Computed values

At the optB86b-vdW level, K2(NH3)H2 [Cm] shows a mean atomic volume of 15.3 Å³/atom.